{"compound": "trigonal Sc3PS2", "space_group": "P-3m1", "method": "DFT-HSE06", "calculated energy band gap [eV]": 0.00}
{"compound": "orthorhombic InAlN2", "space_group": "Pmc21", "method": "DFT-HSE06", "calculated energy band gap [eV]": 2.51, "lab value": "Al0.5In0.5N (alloy, wurtzite, P63mc): optical gap = 2.56 eV (film, sputtered on sapphire, degenerate n-type 10^20-10^21 cm-3, Burstein-Moss shifted)"}